DFT results

compound  symmetry  theory  density ρ [g/cm³]  signed distance to the hull of all other phases (positive above) [meV per atom]  cohesive energy Ec [eV atom⁻¹]
S₂SrZn  C2/c  r2SCAN  3.80  82  3.93